[r²SCAN] tungsten monohydride (space group P6₃/mmc): mean atoms-in-molecules (AIM) charge on W = 0.46 e, mean atoms-in-molecules (AIM) charge on H = -0.46 e
[r²SCAN+U] Cu₂FeF₆ (space group P2₁/c): mean atoms-in-molecules (AIM) charge on Cu = 1.42 e, mean atoms-in-molecules (AIM) charge on Fe = 1.65 e, mean atoms-in-molecules (AIM) charge on F = -0.75 e
[r²SCAN] Ba₈RhPdPt₂ (space group Cmmm): mean atoms-in-molecules (AIM) charge on Ba = 0.92 e, mean atoms-in-molecules (AIM) charge on Rh = -1.95 e, mean atoms-in-molecules (AIM) charge on Pd = -1.69 e, mean atoms-in-molecules (AIM) charge on Pt = -1.84 e
[r²SCAN+rVV10] thallium trichlorostannate (space group R3̄): mean atoms-in-molecules (AIM) charge on Tl = 0.75 e, mean atoms-in-molecules (AIM) charge on Sn = 1.30 e, mean atoms-in-molecules (AIM) charge on Cl = -0.68 e
[r²SCAN+rVV10] Sr₃Al₂Bi₄ (space group C2/c): mean atoms-in-molecules (AIM) charge on Sr = 1.41 e, mean atoms-in-molecules (AIM) charge on Al = 1.45 e, mean atoms-in-molecules (AIM) charge on Bi = -1.78 e
[r²SCAN] LaEuPt₂Ge₄ (space group Amm2): mean atoms-in-molecules (AIM) charge on La = 1.59 e, mean atoms-in-molecules (AIM) charge on Eu = 1.41 e, mean atoms-in-molecules (AIM) charge on Pt = -1.26 e, mean atoms-in-molecules (AIM) charge on Ge = -0.12 e
[r²SCAN] Ce₅Fe₂B₆ (space group R3̄m): mean atoms-in-molecules (AIM) charge on Ce = 0.72 e, mean atoms-in-molecules (AIM) charge on Fe = -0.26 e, mean atoms-in-molecules (AIM) charge on B = -0.51 e
[r²SCAN+rVV10] C₁₃H₁₁N₃O₃ (space group Pc): mean atoms-in-molecules (AIM) charge on C = 0.15 e, mean atoms-in-molecules (AIM) charge on H = 0.17 e, mean atoms-in-molecules (AIM) charge on O = -0.76 e, mean atoms-in-molecules (AIM) charge on N = -0.48 e
[r²SCAN+rVV10] Tl4GeSe4 (space group C2/c): mean atoms-in-molecules (AIM) charge on Tl = 0.52 e, mean atoms-in-molecules (AIM) charge on Ge = 1.01 e, mean atoms-in-molecules (AIM) charge on Se = -0.77 e
[r²SCAN+rVV10] RbAgHgSe2 (space group C2/m): mean atoms-in-molecules (AIM) charge on Rb = 0.81 e, mean atoms-in-molecules (AIM) charge on Ag = 0.28 e, mean atoms-in-molecules (AIM) charge on Hg = 0.30 e, mean atoms-in-molecules (AIM) charge on Se = -0.69 e
[r²SCAN] Cs₂AlU₃O₁₂ (space group R3̄m): mean atoms-in-molecules (AIM) charge on Cs = 0.91 e, mean atoms-in-molecules (AIM) charge on Al = 2.60 e, mean atoms-in-molecules (AIM) charge on U = 3.03 e, mean atoms-in-molecules (AIM) charge on O = -1.13 e
[r²SCAN+rVV10] Ac₅Pu₂S₁₂ (space group C2/m): mean atoms-in-molecules (AIM) charge on Ac = 2.12 e, mean atoms-in-molecules (AIM) charge on Pu = 1.96 e, mean atoms-in-molecules (AIM) charge on S = -1.21 e
[r²SCAN+rVV10] K2BaHg2Se4 (space group C2/m): mean atoms-in-molecules (AIM) charge on K = 0.83 e, mean atoms-in-molecules (AIM) charge on Ba = 1.41 e, mean atoms-in-molecules (AIM) charge on Hg = 0.29 e, mean atoms-in-molecules (AIM) charge on Se = -0.91 e
[r²SCAN+rVV10] BiInS₂ (space group C2/m): mean atoms-in-molecules (AIM) charge on Bi = 0.50 e, mean atoms-in-molecules (AIM) charge on In = 1.44 e, mean atoms-in-molecules (AIM) charge on S = -0.97 e
[r²SCAN+rVV10] titanium(IV) fluoride (space group P2₁/c): mean atoms-in-molecules (AIM) charge on Ti = 2.52 e, mean atoms-in-molecules (AIM) charge on F = -0.63 e
[r²SCAN] Y₃CuSe₂ (space group C2/m): mean atoms-in-molecules (AIM) charge on Y = 1.69 e, mean atoms-in-molecules (AIM) charge on Cu = -1.92 e, mean atoms-in-molecules (AIM) charge on Se = -1.57 e